DFT results

Crystal; Functional; Equilibrium interfacial distance d_0 [Å]
Rh (001)/BN (0001) (layered boron nitride type); r²SCAN+rVV10; 2.59
Pd (001)/Al2O3 (0001) (corundum type); r²SCAN+rVV10; 1.91
Cr (110)/zircon-type HfSiO4 (101); r²SCAN+rVV10; 2.00
Al (001)/TiO2 (110) (rutile type); r²SCAN+rVV10; 1.39
In (101)/wolframite-type MgWO4 (−111); r²SCAN+rVV10; 2.05
Al (001)/fluorite-type SrF2 (111); r²SCAN+rVV10; 2.18
Ru (0001)/BN (110) (zinc blende type); r²SCAN+rVV10; 1.98
Ir (111)/rhombohedral oxyfluoride-type YOF (0001); r²SCAN+rVV10; 2.43
Pt3Sn (111)/C40-type TaSi2 (10−11); r²SCAN+rVV10; 1.61
Ag (001)/scheelite-type PbWO4 (101); r²SCAN+rVV10; 2.38